1. marcasite iron ditelluride in Pnnm: GGA-PBEsol shear modulus (Hill average) 81.68 GPa, Young's modulus (Hill average) 196.8 GPa, Poisson's ratio (Hill average) 0.205, longitudinal speed of sound in a polycrystal 5.101 km/s, transverse speed of sound in a polycrystal 3.109 km/s, elastic Debye temperature 374.3 K
2. cobalt tetrafluoride (CoF4) in P21/c: r2SCAN+U fit to orders magnon bandwidth by the fit to orders 16 meV, Curie-Weiss temperature by the fit to orders 44 K, magnon speed by the fit to orders 0.5 km/s, mean-field Néel temperature by the fit to orders 46 K
3. ordered CaSn0.5Ge0.5Te2 in Cm: r²SCAN static permittivity 59.4
4. NaCu2SbS4 in I-42m: r2SCAN, of the electrons alone, at long wavelengths refractive index 3.038, birefringence 0.302
5. Ni5PtCo3Fe3 in Pm, -2.4% axial strain in the [001] direction: PET-OMat-S (machine-learned potential) energy relative to the unstrained cell 3.569 meV/atom, uniaxial stress, positive in tension -4.080 GPa
6. NaAsCO in R3m: r²SCAN mean electron mass 0.67 electron masses
7. BiSnAuNi in P21/m, non-spin-polarized: r²SCAN density 11.52 g/cm³, cohesive energy 3.50 eV/atom, states at Fermi level 0.463 per eV per atom
8. Ag2TmAsS4 in P1: r2SCAN+rVV10 volume 20.6 Å³ per atom